Calculated properties

- monoclinic ordered Hf$_{0.25}$Zr$_{0.75}$Se$_3$ (Cm, monoclinic): r2SCAN+D3(BJ) conventional cell volume 763.7 Å³, number of atoms in the cell 32
- In8Ga7Al16IrO48 (P2): hybrid DFT (HSE06) conventional cell volume 925.6 Å³, number of formula units Z 1
- orthorhombic CoAg$_2$Al$_2$ (Fmmm, orthorhombic): EAM (force field) conventional cell volume 313.3 Å³, number of formula units Z 4
- CuSeO3 (C2/m): r2SCAN+rVV10 conventional cell volume (20 atoms) 267.4 Å³, volume per atom 13.37 Å³
- orthorhombic Ca$_3$VN$_3$ (Cmcm, orthorhombic): DFT (r2SCAN) conventional cell volume (Z = 4) 443.0 Å³, volume per atom 15.82 Å³
- tetragonal Sr$_2$BaBN$_3$ (P4/mmm, tetragonal): DFT (PBEsol) conventional cell volume (Z = 1) 130.2 Å³
- hexagonal Nb$_{12}$Al$_3$C$_8$ (P6$_3$/mcm, hexagonal): DFT (r2SCAN) conventional cell volume 618.2 Å³, number of atoms in the cell 46
- C15 HfNi$_2$ (Fd-3m, cubic): DFT (PBEsol) conventional cell volume (Z = 8) 319.6 Å³
- orthorhombic CaSn$_3$Zn$_2$O$_6$ (Cmm2, orthorhombic): r2SCAN+D3(BJ) conventional cell volume (Z = 2) 412.0 Å³
- tetragonal CaPd$_2$P$_2$ (P4/nmm, tetragonal): DFT (r2SCAN) conventional cell volume 172.3 Å³, number of atoms in the cell 10
- PtIBr (Pc): r2SCAN+rVV10 conventional cell volume (6 atoms) 170.1 Å³
- C15 YRh$_2$: DFT (r2SCAN) conventional cell volume (Z = 8) 421.7 Å³
- tetragonal BaZn$_2$Al$_2$ (I4/mmm, tetragonal): DFT (r2SCAN) conventional cell volume 227.9 Å³, number of formula units Z 2
- Ba2MgF6 (P-3m1): SevenNet-0 (machine-learned potential) conventional cell volume 155.3 Å³, number of atoms in the cell 9
- monoclinic Co$_2$Ni$_3$Cu$_2$ (Cm, monoclinic): DFT (r2SCAN) conventional cell volume 151.9 Å³, number of formula units Z 2
- tetragonal YMgSn (I4/mmm, tetragonal): DFT (r2SCAN) conventional cell volume 306.8 Å³, number of atoms in the cell 12, volume per atom 25.57 Å³